{"compound": "orthorhombic Cu3Fe2Ni3", "space_group": "Cmmm, orthorhombic", "method": "PBEsol", "magnetic moment per atom [μB/atom]": 0.97}
{"compound": "monoclinic CaGa3Mg9", "space_group": "C2/m, monoclinic", "method": "r2SCAN", "real dielectric function ε1(633 nm)": -23, "imaginary permittivity ε″ at 633 nm": 20}
{"compound": "Cu2O(110) on top of rhombohedral GeTe(11-20)", "method": "r²SCAN+rVV10 with HSE06 band edges", "conduction band offset Ec(Cu2O) − Ec(GeTe) [eV]": 0.69}
{"compound": "zircon-type LuVO4", "space_group": "I41/amd", "system": "V vacancy", "method": "r²SCAN with HSE06 band edges", "remark": "further charges may be stable", "E(4-/5-) - E_VBM [eV]": 4.01, "E_CBM - E(4-/5-) [eV]": 0.47}
{"compound": "monoclinic Br2I4PuTl2", "space_group": "C2/m, monoclinic", "method": "r²SCAN+rVV10", "conduction-band effective mass [m₀]": 7.50}
{"compound": "trigonal N2SY3(01-13) slab", "space_group": "P-3m1, trigonal", "method": "r2SCAN", "vacuum work function [eV]": 2.38}
{"compound": "monoclinic CaGa2Mg2N4(0 1 0) slab", "space_group": "Cm, monoclinic", "system": "outermost layer CaGa2Mg2N4, subsurface CaGa2Mg2N4", "method": "r2SCAN", "occupied surface-state energy referenced to the valence band top [eV]": 0.42, "onset of empty surface states below the bulk CB edge [eV]": 0.20, "scalar surface stress ½ Tr f (positive if tensile) [N/m]": 0.5}
{"compound": "tetragonal Ir5MnV4", "space_group": "P4/mmm, tetragonal", "method": "r2SCAN", "principal component of the electric field gradient at the manganese site [×10²¹ V/m²]": -0.69, "electric field gradient asymmetry η at the manganese nucleus": 0.00, "Mn NQCC (absolute value) [MHz]": 5.54, "position of the highest-frequency peak in the manganese NQR spectrum [MHz]": 1.66}
{"compound": "β-B2O3", "method": "r2SCAN", "Fröhlich αe": 1.39, "large electron polaron binding energy [meV]": 219.6, "electron large-polaron effective mass [m₀]": 0.818, "hole Fröhlich coupling constant α": 3.64, "high-frequency dielectric constant ε∞ used in the polaron model": 2.89, "static dielectric constant used in the polaron calculation": 6.2}
{"compound": "orthorhombic Ag3Co2Cu4In", "space_group": "Amm2, orthorhombic", "method": "SevenNet-l3i5 (machine-learned potential)", "remark": "doubtful: it relaxed to a cell whose proportions differ from the given one's by over 8%", "E_f [eV atom⁻¹]": 0.11}
{"compound": "rhombohedral Ba2O6TeZn(10-11) slab", "space_group": "R-3m, rhombohedral", "system": "outermost layer half a layer of Te, subsurface ZnO2", "method": "r2SCAN", "surface energy [J m-2]": 1.26}
{"compound": "monoclinic Mo2S2SeTe", "space_group": "C2/m, monoclinic", "system": "free-standing 2D crystal, N = 2 layers", "method": "rVV10", "surface EA [eV]": 4.60}
{"compound": "orthorhombic Au2La3Pt", "space_group": "Immm, orthorhombic", "method": "r2SCAN", "CIELAB lightness L*": 93, "a* (CIELAB colour)": -13, "color parameter b*": 40, "colour coordinate C* (CIELAB)": 42}
{"compound": "hexagonal Bi2PdZr6", "space_group": "P-62m, hexagonal", "method": "r2SCAN", "CIELAB lightness L*": 77, "a* (CIELAB colour)": 2, "color parameter b*": 4, "colour coordinate C* (CIELAB)": 5}
{"compound": "orthorhombic MoPt2", "space_group": "Cmcm, orthorhombic", "method": "r2SCAN", "reflectance trough wavelength [nm]": 650, "reflectance R(λ_dip) [%]": 59}
{"compound": "tetragonal Al7La2Pd", "space_group": "I4_1md, tetragonal", "method": "r2SCAN", "La 5d contribution to N(EF) in states per eV per La atom": 0.35, "La 4f contribution to N(EF) in states per eV per La atom": 0.065, "Pd 4d contribution to N(EF) in states per eV per Pd atom": 0.080, "Al 3p contribution to N(EF) in states per eV per Al atom": 0.13}
{"compound": "Zr3BiN", "space_group": "Cmcm", "method": "r2SCAN", "stiffness matrix element C11 [GPa]": 191, "stiffness matrix element C12 [GPa]": 97.4, "stiffness matrix element C13 [GPa]": 117, "stiffness matrix element C22 [GPa]": 135, "stiffness matrix element C23 [GPa]": 124, "stiffness matrix element C33 [GPa]": 240}
{"compound": "orthorhombic Al2B3Ga3P8", "space_group": "P222, orthorhombic", "method": "HSE06", "calculated max. energy gap near EF [eV]": 1.583, "calculated gap between the highest occupied and lowest unoccupied levels [eV]": 1.583}
{"compound": "cubic CsF12Hg3Na4", "space_group": "Im-3, cubic", "method": "r2SCAN", "Hg 5d contribution to N(EF) in states per eV per Hg atom": 1.67, "F 2p contribution to N(EF) in states per eV per F atom": 0.83}
{"compound": "cubic HfMg6O8", "space_group": "Fm-3m, cubic", "method": "r2SCAN", "static dielectric constant": 11.6}
{"compound": "monoclinic LiO4Pu", "space_group": "P2_1/c, monoclinic", "method": "r2SCAN", "n-type DOS effective mass [m₀]": 6.2, "effective conduction band density of states (300 K) [per cm³]": 3.8e+20, "energy offset of the next same-spin conduction band [eV]": 0.08, "effective mass (holes) [m₀]": 5.5, "hole DOS mass mdh [m₀]": 9.5, "effective density of states at the valence band edge at 300 K [per cm³]": 7.3e+20}
{"compound": "orthorhombic AlAs2B4Sb3", "space_group": "Imm2, orthorhombic", "system": "under uniaxial strain of +1.5% in the [001] direction", "method": "r²SCAN+rVV10", "DOS within ~0.2 eV of EF [states/eV per atom]": 0.063}
{"compound": "tetragonal Al2CuO4", "space_group": "I4_1/amd, tetragonal", "method": "r²SCAN shifted to the HSE06 gap", "static refractive index n(0)": 1.87, "ion-clamped dielectric constant": 3.51, "real part of the complex refractive index at 589 nm": 1.95, "zero-frequency electronic birefringence Δn(0)": 0.023, "optical birefringence at 589 nm": 0.050, "Abbe number": 12}
{"compound": "orthorhombic AlLa3Pd3", "space_group": "Cmcm, orthorhombic", "method": "r2SCAN", "reflectance trough wavelength [nm]": 400, "reflectance R(λ_dip) [%]": 39}